Simulation summary

Calculations on CsV2Br8 (P-1) with r2SCAN+U+rVV10 yield a Cs 5p electron count per atom (filled states) of 6.0, an occupied Cs 5p band center relative to the Fermi level of -7.70 eV, a V 3d electron count per atom (filled states) of 3.5, an occupied V 3d band center relative to the Fermi level of -2.44 eV, a Br 4p electron count per atom (filled states) of 5.4 and an occupied Br 4p band center relative to the Fermi level of -2.57 eV. With r2SCAN+rVV10, we obtain for PbI2 on PtO2 a binding energy per unit area of 11.49 meV/Å^2 and an interlayer distance of 3.168 Å. Calculations on Ca2AgZnF8 (P-1) with r2SCAN yield a paramagnetic Curie–Weiss temperature of 4.0 K. Calculations on LuMnC2 (P63/mmc) with PBEsol yield a magnetic moment of 0.36 μB per atom. With r2SCAN+U, we obtain for the (101) surface plane of ZrVO4 (I41/a) (ZrO-terminated, with O beneath) a vertical relaxation of surface zirconium (negative towards the centre of the slab) of -0.45 Å and a vertical relaxation of surface oxygen (negative towards the centre of the slab) of 0.16 Å. With r2SCAN+U+rVV10, we obtain for CaMnCl4 (P2/m) an energy above hull (E_hull) of 33 meV per atom and a density of 2.61 g cm⁻³. With HSE06, we obtain for Cl on S's site next to a vacancy of W in 2H-WS2 (P63/mmc) (remark: shallow levels aren't counted) a maximum stable charge of 0 e and a most negative stable charge state of -2 e. Calculations on BaPbF6 (R-3m) with r2SCAN yield an EFG tensor eigenvalue Vzz for Ba of 7.48 ×10²¹ V/m², a Ba quadrupolar asymmetry parameter ηQ of 0.00, a magnitude of CQ(Ba) of 42.7 MHz, a Ba NQR frequency ν_NQR (highest line) of 21.3 MHz, an EFG tensor eigenvalue Vzz for Pb of -13.7 ×10²¹ V/m² and a Pb quadrupolar asymmetry parameter ηQ of 0.00. With HSE06, we obtain for a zirconium-on-yttrium substitution in RbYS2 (R-3m) (remark: further charges may be stable) a transition level ε(0/+1) measured from the VBM of 2.73 eV and a transition level ε(0/+1) measured down from the CBM of 0.53 eV. Calculations on C14H18F6N2O2 (P-1) with r2SCAN+rVV10 yield an average C Bader charge of 0.60 e, an average H Bader charge of 0.03 e, an average O Bader charge of -1.21 e, an average N Bader charge of -1.28 e and an average F Bader charge of -0.68 e. Calculations on BaCuSn2S4 (Cmcm) with HSE06 yield a theoretical band gap of 0.00 eV. With r2SCAN, we obtain for the (201) surface plane of Fe6Ge5 (C2/m) a surface formation energy of 1.28 J m⁻².